GGA-PBEsol predicts that Fe5Ga2Si in I4/mmm has a volume of the unit cell of 174.9 Å³, a number of formula units Z of 2 and a volume per atom of 10.93 Å³.
r²SCAN gives monoclinic Fe2Sr3TeO9 in C2/m, #12 a volume of the unit cell (60 atoms) of 739.8 Å³.
r²SCAN gives tetragonal Al9Ag4Sr in I4/mcm, #140 a volume of the unit cell (Z = 4) of 1035 Å³.
GGA-PBE gives cubic PtTiSi in F-43m, #216 a volume of the unit cell (12 atoms) of 205.6 Å³.
revPBE gives cubic TiPbS3 in Pm-3m, #221 a volume of the unit cell of 111.9 Å³ and a number of formula units Z of 1.
HISS predicts that orthorhombic Rb4I3BrF4 in Amm2, #38 has a volume of the unit cell (Z = 2) of 715.9 Å³ and a volume per atom of 29.83 Å³.
LDA gives tetragonal ordered Cs0.5Rb0.5LiS in P4mm, #99 a volume of the unit cell of 136.2 Å³ and a number of atoms in the cell of 6.
r²SCAN gives hexagonal MnReGe2 in P63/mmc, #194 a volume of the unit cell of 119.4 Å³ and a number of atoms in the cell of 8.
PBE+D3(BJ) gives tetragonal SnMgO2 in P4mm, #99 a volume of the unit cell of 68.35 Å³ and a number of formula units Z of 1.
PBE+U predicts that triclinic RhV2SbO6 in P1, #1 has a volume of the unit cell of 236.0 Å³ and a number of formula units Z of 2.
MACE-MPA-0 (machine-learned potential) predicts that monoclinic CdPb4Te5 in C2/m, #12 has a volume of the unit cell (20 atoms) of 678.9 Å³.
AM05 gives LaYPtRh in Amm2 a volume of the unit cell (Z = 2) of 177.9 Å³.
GGA-PBEsol gives double perovskite MoNiBa2O6 in Fm-3m, #225 a volume of the unit cell (40 atoms) of 508.1 Å³.
GGA-PBEsol predicts that tetragonal SnPd4Mg5 in P4/mmm, #123 has a volume of the unit cell (Z = 1) of 170.8 Å³ and a volume per atom of 17.08 Å³.
r²SCAN predicts that tetragonal W2Ta2As in P4mm, #99 has a volume of the unit cell of 168.8 Å³, a number of atoms in the cell of 10 and a volume per atom of 16.88 Å³.
PET-OMat-S (machine-learned potential) gives rhombohedral ordered AlP0.5Sb0.5 in R3m, #160 a volume of the unit cell (hexagonal axes, 12 atoms) of 303.2 Å³ and a volume per atom of 25.27 Å³.
BLYP gives beta-magnesium molybdate in C2/m, #12 a volume of the unit cell of 682.1 Å³ and a number of formula units Z of 8.
HSE06 predicts that orthorhombic ZrMg4N4 in Cmcm, #63 has a volume of the unit cell of 465.8 Å³, a number of atoms in the cell of 36 and a volume per atom of 12.94 Å³.
r2SCAN+rVV10 gives orthorhombic magnesium tetraboride in Pnma, #62 a volume of the unit cell of 177.2 Å³, a number of atoms in the cell of 20 and a volume per atom of 8.860 Å³.
GGA-PBE gives tetragonal Hf3SiCN3 in P4mm, #99 a volume of the unit cell of 93.14 Å³ and a number of atoms in the cell of 8.
r²SCAN predicts that trigonal Be2TaYSi2 in P-3m1, #164 has a volume of the unit cell (6 atoms) of 88.68 Å³.
GGA-PBEsol predicts that Al4AsP3O16 in I-4 has a volume of the unit cell (48 atoms) of 757.1 Å³ and a volume per atom of 15.77 Å³.
r²SCAN gives tetragonal Rh5ScMg4 in P4/mmm, #123 a volume of the unit cell (Z = 1) of 151.1 Å³.
WC predicts that rosiaite-type strontium metaantimonate has a volume of the unit cell (9 atoms) of 130.3 Å³.
GGA-PBE predicts that TiW2N3 in I4/mmm has a volume of the unit cell (Z = 2) of 124.2 Å³.
r2SCAN+rVV10 gives Ti5Ru6Al in Immm a volume of the unit cell (Z = 2) of 338.8 Å³.
GGA-PBEsol predicts that IrCo3 in P-6m2 (remark: not the ground state) has a volume of the unit cell of 46.37 Å³, a number of formula units Z of 1 and a volume per atom of 11.59 Å³.
r2SCAN+rVV10 gives rhombohedral Sn2TiAs4 in R-3m, #166 a volume of the unit cell (hexagonal axes) of 451.9 Å³ and a number of formula units Z of 3.
PBE+D3 predicts that ZB gallium(III) arsenide has a volume of the unit cell (8 atoms) of 189.2 Å³.
r²SCAN predicts that hexagonal Ba2C12HF in P-6m2, #187 has a volume of the unit cell of 183.0 Å³, a number of formula units Z of 1 and a volume per atom of 11.44 Å³.
GGA-PBE gives rhombohedral Ag4AsF in R-3m, #166 a volume of the unit cell (hexagonal axes, 18 atoms) of 325.5 Å³ and a volume per atom of 18.08 Å³.
r2SCAN+D3(BJ) gives trigonal Cd6S5Se in P31m, #157 a volume of the unit cell (12 atoms) of 306.5 Å³.